vdW-DF-cx gives C15 ScAl2 (#227) a volume of the unit cell (Z = 8) of 429.8 Å³.
r2SCAN+U gives MoPO4 (#63) a cell volume V (24 atoms) of 284.2 Å³ and a volume per atom of 11.84 Å³.
DFT (r2SCAN) predicts that Cr2Mo2N3 (P63/mmc) has a volume of the unit cell (Z = 2) of 143.2 Å³ and a volume per atom of 10.23 Å³.
r2SCAN+rVV10 gives RbNbO3 (#99) a unit cell volume of 67.85 Å³ and a number of atoms in the cell of 5.
PET-OMAD-S (machine-learned potential) gives AlBNP (Cm) a volume of the conventional unit cell (16 atoms) of 187.6 Å³ and a volume per atom of 11.73 Å³.
DFT (r2SCAN) gives Sr2CaAl2Ge2 (#71) a unit cell volume (Z = 2) of 382.3 Å³.
DFT (r2SCAN) gives Rh2RuAl4 (#160) a unit-cell volume (hexagonal axes) of 302.5 Å³ and a number of atoms in the cell of 21.
MACE-MPA-0 (machine-learned potential) predicts that K2MnCl5Br (I4mm) has a volume of the conventional unit cell of 510.0 Å³, a number of atoms in the cell of 18 and a volume per atom of 28.34 Å³.
DFT-PBEsol predicts that Y2ScGaAlN5 (#8) has a unit cell volume of 234.4 Å³, a number of atoms in the cell of 20 and a volume per atom of 11.72 Å³.
MACE-MPA-0 (machine-learned potential) predicts that Ti2Cr2Al7Ga5 (I-42m) has a cell volume V of 478.4 Å³ and a number of formula units Z of 2.
rigid-ion Morse (force field) gives Zr3TiO8 (#215) a conventional cell volume of 133.0 Å³, a number of formula units Z of 1 and a volume per atom of 11.08 Å³.
DFT (r2SCAN) predicts that Ti2W3 (#166) has a conventional cell volume (hexagonal axes) of 239.9 Å³ and a number of atoms in the cell of 15.
DFT (r2SCAN) gives Sr2Ca7N6 (#8) a cell volume V (Z = 2) of 541.8 Å³.
r2SCAN+rVV10 predicts that Cs4Ce3YSe8 (R-3m) has a conventional cell volume (hexagonal axes) of 1642 Å³ and a number of formula units Z of 3.
DFT-PBEsol gives TaPdGe (#187) a conventional cell volume of 46.30 Å³ and a number of formula units Z of 1.
r2SCAN+rVV10 predicts that ordered TiSe0.6S1.4 (#8) has a cell volume V (30 atoms) of 604.8 Å³.
DFT (r2SCAN) gives NiPdIn4 (#123) a unit cell volume (6 atoms) of 124.0 Å³.
DFT (r2SCAN) gives IrPtGe (Pnma) a cell volume V (12 atoms) of 192.0 Å³.
DFT-PBE gives BaLi2SnSe4 (#121) a conventional cell volume of 446.0 Å³ and a number of formula units Z of 2.
DFT-PBE predicts that Os3NiSb3As5 (#6) has a unit cell volume (Z = 1) of 228.3 Å³.
DFT-PBEsol gives Hf2Zr3N5 (I4/mmm) a unit cell volume of 232.8 Å³, a number of formula units Z of 2 and a volume per atom of 11.64 Å³.
r2SCAN+rVV10 predicts that CsCdPbAs2 (#12) has a volume of the conventional unit cell (Z = 4) of 614.2 Å³ and a volume per atom of 30.71 Å³.
SevenNet-l3i5 (machine-learned potential) gives CoPd3Ni2 (#12) a volume of the unit cell (12 atoms) of 161.9 Å³.
DFT-PBE predicts that Ga2Al3N2As3 (#160) has a cell volume (hexagonal axes) of 547.3 Å³, a number of formula units Z of 3 and a volume per atom of 18.24 Å³.
r2SCAN+D3(BJ) predicts that SnPt3Se8 (C2/m) has a conventional cell volume of 540.5 Å³ and a number of formula units Z of 2.
vdW-DF-C09 gives HgSnS2 (#166) a cell volume (hexagonal axes) of 536.1 Å³, a number of formula units Z of 6 and a volume per atom of 22.34 Å³.
hybrid DFT (HSE06) gives NaTaO2 (#194) a cell volume V (Z = 2) of 86.56 Å³.
MACE-MPA-0 (machine-learned potential) gives Ta6NiPt (#200) a volume of the conventional unit cell (Z = 1) of 132.8 Å³.
PET-OMat-S (machine-learned potential) gives NiSnBi2O8 (#12) a volume of the conventional unit cell of 327.2 Å³ and a number of atoms in the cell of 24.
DFT (r2SCAN) predicts that Y3GaN2 (#194) has a volume of the conventional unit cell of 216.5 Å³ and a number of formula units Z of 2.
DFT (LDA) predicts that Sb2AlAs3 (#156) has a cell volume (Z = 1) of 167.9 Å³.
PET-OMat-S (machine-learned potential) predicts that Ge2SnN4 (#160) has a unit cell volume (hexagonal axes) of 479.0 Å³ and a number of atoms in the cell of 42.